Computed values

formula & symmetry & method & result \\
\hline
Hf2N2Se & P6_3/mmc & r2SCAN & electron Frohlich coupling 0.738; electron polaron binding 42 meV; electron polaron mass 0.49 m_e; hole Frohlich coupling 0.735; hole polaron binding 42 meV; hole polaron mass 0.50 m_e \\
orthorhombic inverse perovskite Sr3SiO & - & r2SCAN+rVV10 and r2SCAN & electron Frohlich coupling 0.462; electron polaron binding 15 meV; electron polaron mass 0.18 m_e; hole Frohlich coupling 0.515; hole polaron binding 17 meV; hole polaron mass 0.22 m_e \\
Sr3GeO5 & P4/ncc & r2SCAN & electron Frohlich coupling 2.38; electron polaron binding 128 meV; electron polaron mass 0.65 m_e; mean longitudinal polar phonon 52 meV \\
LiGa(SeO3)2 & I-42d & r2SCAN & electron Frohlich coupling 5.00; electron polaron binding 343 meV; hole Frohlich coupling 12.5; mean longitudinal polar phonon 64 meV \\
Hf2(CN2)N2 & P-3m1 & r2SCAN & electron Frohlich coupling 1.65; electron polaron binding 111 meV; electron polaron mass 1.3 m_e; hole Frohlich coupling 2.27; hole polaron binding 148 meV; hole polaron mass 2.3 m_e \\
Sr5CaAl2O8F2 & Fmm2 & r2SCAN & electron Frohlich coupling 2.74; electron polaron binding 147 meV; electron polaron mass 0.74 m_e; mean longitudinal polar phonon 52 meV \\
SrSnTeO6 & P312 & r2SCAN & electron Frohlich coupling 2.12; electron polaron binding 122 meV; electron polaron mass 0.66 m_e; hole Frohlich coupling 6.98; mean longitudinal polar phonon 56 meV \\
barium zirconate & Imma & r2SCAN & electron Frohlich coupling 2.27; electron polaron binding 162 meV; electron polaron mass 0.89 m_e; hole Frohlich coupling 4.06; hole polaron binding 299 meV; hole polaron mass 5.5 m_e \\
Nd3WO6(BO3) & P63 & r2SCAN & electron Frohlich coupling 4.64; electron polaron binding 323 meV; electron polaron mass 12 m_e; mean longitudinal polar phonon 65 meV \\
CaAlSiO4(OH) & P212121 & r2SCAN & electron Frohlich coupling 1.86; electron polaron binding 168 meV; electron polaron mass 0.62 m_e; hole Frohlich coupling 5.98; mean longitudinal polar phonon 88 meV \\
Ca2ZrS4 & Pbam & r2SCAN & electron Frohlich coupling 2.62; electron polaron binding 91 meV; hole Frohlich coupling 2.65; hole polaron binding 90 meV; mean longitudinal polar phonon 33 meV \\
2H-copper gallium oxide & P6_3/mmc & r2SCAN & electron Frohlich coupling 0.789; electron polaron binding 56 meV; electron polaron mass 0.57 m_e; hole Frohlich coupling 2.55; hole polaron binding 190 meV \\
La2YRhO6 & P2_1/c & r2SCAN & electron Frohlich coupling 2.47; electron polaron binding 141 meV; mean longitudinal polar phonon 55 meV \\
SrAgSF & P4/nmm & r2SCAN & electron Frohlich coupling 2.45; electron polaron binding 67 meV; electron polaron mass 0.62 m_e; hole Frohlich coupling 4.95; hole polaron binding 146 meV; mean longitudinal polar phonon 26 meV \\
Zr2N2S & P-3m1 & r2SCAN & electron Frohlich coupling 0.750; electron polaron binding 49 meV; electron polaron mass 0.50 m_e; hole Frohlich coupling 0.772; hole polaron binding 51 meV; hole polaron mass 0.55 m_e \\
molybdenum trioxide & Pna2_1 & r2SCAN & electron Frohlich coupling 1.82; electron polaron binding 136 meV; mean longitudinal polar phonon 75 meV \\
RbGaH2 & Pnma & r2SCAN & electron Frohlich coupling 1.29; electron polaron binding 52 meV; hole Frohlich coupling 1.72; hole polaron binding 69 meV; hole polaron mass 0.46 m_e; mean longitudinal polar phonon 40 meV \\